PET-OMAD-S+D3(BJ) (machine-learned potential) gives C₂H₆ISb (space group Pbca, orthorhombic) a volume of the conventional unit cell of 1006 Å³, a number of atoms in the cell of 80 and a volume per atom of 12.58 Å³.

MACE-MPA-0 (machine-learned potential) gives Si5C (space group P3m1) a cell volume V of 102.3 Å³, a number of formula units Z of 1 and a volume per atom of 17.04 Å³.

r2SCAN+rVV10 gives InGaP₂ (space group P3m1, trigonal) a cell volume of 90.92 Å³ and a number of formula units Z of 1.

PET-OMat-S (machine-learned potential) gives InGa₃N₄ (space group Pmm2, orthorhombic) a cell volume V of 102.0 Å³ and a number of formula units Z of 1.